DFT results

1. CuPtFe (Imm2, orthorhombic): DFT-r2SCAN Fermi-level DOS including spin-orbit effects 0.50 per eV per atom, atomisation energy per atom including spin-orbit effects 4.75 eV atom⁻¹